Crystal; Symmetry; Method; Unit cell volume [Å³]; Number of atoms in the cell; Volume per atom [Å³]
Pt2PdNiS4; Cmmm; r2SCAN+rVV10; 283.8; 16; 17.74